{"compound": "Ba1 Bi3 In1", "space_group": "#31", "method": "r²SCAN+rVV10", "interband ε2 at 3 eV": 16, "interband ε2 at 5 eV": 5.3}
{"compound": "Ga2 Mg1 Pd8", "space_group": "#12", "method": "DFT (r2SCAN)", "interband ε2 at 3 eV": 10, "interband ε2 at 5 eV": 5.6}
{"compound": "Ba2 Ga1 Pd6 Sn1", "space_group": "#12", "method": "DFT (r2SCAN)", "interband ε2 at 3 eV": 9.4, "interband ε2 at 5 eV": 4.1}
{"compound": "TaMoC", "space_group": "C2/m", "method": "DFT (r2SCAN)", "interband ε2 at 0.5 eV": 44, "interband ε2 at 0.75 eV": 40, "interband ε2 at 1 eV": 29, "interband ε2 at 1.25 eV": 32, "interband ε2 at 1.5 eV": 31, "interband ε2 at 2 eV": 23}
{"compound": "Y5ZnTe4", "space_group": "I4/m", "method": "r²SCAN+rVV10", "interband ε2 at 3 eV": 5.9, "interband ε2 at 5 eV": 7.6}
{"compound": "Ag9 Ca1 Sr2", "space_group": "#166", "method": "DFT (r2SCAN)", "interband ε2 at 0.5 eV": 123, "interband ε2 at 0.75 eV": 70, "interband ε2 at 1 eV": 31, "interband ε2 at 1.25 eV": 20, "interband ε2 at 1.5 eV": 12, "interband ε2 at 2 eV": 5.7}
{"compound": "LaYRhPd", "space_group": "Amm2", "method": "DFT (r2SCAN)", "interband ε2 at 3 eV": 12, "interband ε2 at 5 eV": 7.4}
{"compound": "Sc2NiGa8", "space_group": "P4/mmm", "method": "DFT (r2SCAN)", "interband ε2 at 0.5 eV": 49, "interband ε2 at 0.75 eV": 40, "interband ε2 at 1 eV": 38, "interband ε2 at 1.25 eV": 34, "interband ε2 at 1.5 eV": 31, "interband ε2 at 2 eV": 32}
{"compound": "Ag4 Zn2 Zr3", "space_group": "#66", "method": "DFT (r2SCAN)", "interband ε2 at 3 eV": 9.3, "interband ε2 at 5 eV": 8.2}
{"compound": "Ca2 Ga1 Zn2", "space_group": "#71", "method": "DFT (r2SCAN)", "interband ε2 at 0.5 eV": 27, "interband ε2 at 0.75 eV": 33, "interband ε2 at 1 eV": 23, "interband ε2 at 1.25 eV": 38, "interband ε2 at 1.5 eV": 33, "interband ε2 at 2 eV": 18}
{"compound": "Mn2 Ni1 Si1", "space_group": "#119", "method": "DFT (r2SCAN)", "interband ε2 at 3 eV": 18, "interband ε2 at 5 eV": 9.5}
{"compound": "Co1 Ga8 Tb2", "space_group": "#123", "method": "DFT (r2SCAN)", "interband ε2 at 0.5 eV": 40, "interband ε2 at 0.75 eV": 33, "interband ε2 at 1 eV": 41, "interband ε2 at 1.25 eV": 37, "interband ε2 at 1.5 eV": 34, "interband ε2 at 2 eV": 31}
{"compound": "Au1 Se4 Sn2", "space_group": "#9", "method": "r²SCAN+rVV10", "interband ε2 at 3 eV": 8.8, "interband ε2 at 5 eV": 11}
{"compound": "Co2 La6 Mg1", "space_group": "#12", "method": "DFT (r2SCAN)", "interband ε2 at 3 eV": 12, "interband ε2 at 5 eV": 5.0}
{"compound": "Sc2Hf2Zr", "space_group": "R-3m", "method": "DFT (r2SCAN)", "interband ε2 at 3 eV": 12, "interband ε2 at 5 eV": 6.3}
{"compound": "Sc4Rh2PtGa", "space_group": "R-3m", "method": "DFT (r2SCAN)", "interband ε2 at 0.5 eV": 92, "interband ε2 at 0.75 eV": 52, "interband ε2 at 1 eV": 26, "interband ε2 at 1.25 eV": 14, "interband ε2 at 1.5 eV": 8.9, "interband ε2 at 2 eV": 6.7}
{"compound": "Au1 Ge4 La2 Pd3", "space_group": "#115", "method": "DFT (r2SCAN)", "interband ε2 at 3 eV": 8.0, "interband ε2 at 5 eV": 7.5}
{"compound": "Mg1 Pt5 Te1", "space_group": "#123", "method": "DFT (r2SCAN)", "interband ε2 at 3 eV": 14, "interband ε2 at 5 eV": 5.6}
{"compound": "B6 Pd12 Sr1", "space_group": "#166", "method": "DFT (r2SCAN)", "interband ε2 at 0.5 eV": 86, "interband ε2 at 0.75 eV": 36, "interband ε2 at 1 eV": 39, "interband ε2 at 1.25 eV": 30, "interband ε2 at 1.5 eV": 23, "interband ε2 at 2 eV": 16}
{"compound": "As4 Mg3 Zn2", "space_group": "#12", "method": "DFT (r2SCAN)", "interband ε2 at 3 eV": 15, "interband ε2 at 5 eV": 14}
{"compound": "In4 Ir1 Ni1 Sc2", "space_group": "#38", "method": "DFT (r2SCAN)", "interband ε2 at 3 eV": 13, "interband ε2 at 5 eV": 8.6}
{"compound": "Au1 Cu4 Pt1", "space_group": "#71", "method": "DFT (r2SCAN)", "interband ε2 at 3 eV": 9.7, "interband ε2 at 5 eV": 4.5}
{"compound": "Ag4 F3 S1", "space_group": "#13", "method": "DFT (r2SCAN)", "interband ε2 at 3 eV": 2.6, "interband ε2 at 5 eV": 3.3}
{"compound": "Sb1 Sc2", "space_group": "#129", "method": "DFT (r2SCAN)", "interband ε2 at 3 eV": 12, "interband ε2 at 5 eV": 8.2}